DFT results

r2SCAN+U run on Ta2CeCs2O7 (C2/m, monoclinic) finished: theoretical bandgap energy = 0.00 eV
DFT-r2SCAN run on Sn2Pd8Te (I4/mmm, tetragonal) finished: number of electrons in occupied 5s states per Te atom = 1.7, tellurium 5s band centre (filled states only, Fermi level at zero) = -12.94 eV, number of electrons in occupied 5p states per Te atom = 4.0, tellurium 5p band centre (filled states only, Fermi level at zero) = -4.95 eV
DFT-HSE06 run on Bi1.75Ir0.25Te3 (R-3m), random alloy finished: theoretical bandgap energy = 0.94 eV
r2SCAN+rVV10 run on SrCaCuSb2 (Cmc21) finished: single-crystal elastic constant C11 = 96.6 GPa, single-crystal elastic constant C12 = 40.2 GPa, single-crystal elastic constant C13 = 31.5 GPa, single-crystal elastic constant C22 = 80.4 GPa, single-crystal elastic constant C23 = 24.8 GPa, single-crystal elastic constant C33 = 47.6 GPa
DFT-r2SCAN run on TlBiCa2S5 (Cmc2_1, orthorhombic), at 6 GPa finished: average volume per atom = 21.7 A^3/atom
DFT-r2SCAN run on Ni2TiMg (P4/mmm, tetragonal) finished: reflectivity (450 nm) = 47 %, reflectivity (550 nm) = 45 %, reflectivity (633 nm) = 42 %, reflectivity (650 nm) = 42 %
DFT-r2SCAN run on Pd5Ba6O15 (C2, monoclinic) finished: average Ba Bader charge = 1.61 e, average Pd Bader charge = 1.26 e, average O Bader charge = -1.06 e
r2SCAN+rVV10 with HSE06 band edges run on I4/mmm Sr3Ti2O7 (001)/Pnma InSbS3 (001) interface finished: valence band step from InSbS3 to Sr3Ti2O7 = 1.24 eV, conduction band step from InSbS3 to Sr3Ti2O7 = 2.54 eV